compound & symmetry & method & result \\
\hline
GdOsB2 & Pnma, No. 62 & r2SCAN & μ_Gd 6.97 Bohr magnetons; μ_Os -0.12 Bohr magnetons; μ_B -0.03 Bohr magnetons \\
BaCo2F6 & P-31m & r2SCAN+U & μ_Co 2.65 Bohr magnetons; μ_F 0.05 Bohr magnetons \\
RbEu2Cl6 & P-31m & r2SCAN+rVV10 & μ_Eu 6.45 Bohr magnetons \\
FePd8Pt2 & C2/m, No. 12 & r2SCAN & μ_Fe 3.61 Bohr magnetons; μ_Pt 0.31 Bohr magnetons \\